First-principles data

Calculations on BaMgIn2Ga2 [P-3m1] with DFT-r2SCAN yield a mean Ba Bader volume of 29.9 Å3, a mean Mg Bader volume of 8.5 Å3, a mean In Bader volume of 31.3 Å3 and a mean Ga Bader volume of 27.9 Å3. Calculations on Ce2WMoN6 [P2_1/c] with DFT-r2SCAN yield a mean Ce Bader volume of 15.9 Å3, a mean W Bader volume of 9.6 Å3, a mean Mo Bader volume of 9.6 Å3 and a mean N Bader volume of 11.7 Å3. With r2SCAN+rVV10, we obtain for C13H13ClN2O [P-1] a mean C Bader volume of 10.0 Å3, a mean H Bader volume of 4.8 Å3, a mean O Bader volume of 20.1 Å3, a mean N Bader volume of 13.6 Å3 and a mean Cl Bader volume of 33.0 Å3. Calculations on Cs5TaO4Cl2 [Amm2] with r2SCAN+rVV10 yield a mean Cs Bader volume of 36.0 Å3, a mean Ta Bader volume of 12.9 Å3, a mean O Bader volume of 20.7 Å3 and a mean Cl Bader volume of 35.2 Å3. Calculations on SnTaS3 [Pnma] with r2SCAN+rVV10 yield a mean Sn Bader volume of 22.7 Å3, a mean Ta Bader volume of 12.5 Å3 and a mean S Bader volume of 24.2 Å3. Calculations on TiTe3O8 [Ia-3] with DFT-r2SCAN yield a mean Ti Bader volume of 6.8 Å3, a mean Te Bader volume of 17.2 Å3 and a mean O Bader volume of 13.8 Å3. With DFT-r2SCAN, we obtain for Ag3Bi7S12 [C2/m] a mean Ag Bader volume of 20.0 Å3, a mean Bi Bader volume of 22.6 Å3 and a mean S Bader volume of 26.8 Å3. With DFT-r2SCAN, we obtain for La2Rh12Sb7 [P-3] a mean La Bader volume of 21.1 Å3, a mean Rh Bader volume of 18.4 Å3 and a mean Sb Bader volume of 18.4 Å3.